Simulation summary

r2SCAN gives Al segregated at the SiO$_{2}$/Si(001) interface on the Si site, abrupt interface model (1.69×10¹⁴ per cm²) (remark: includes band bending; an idealized interface; this method failed its lab check) an upward shift of the SiO$_{2}$ band edges relative to silicon caused by the dopant of 0.62 eV.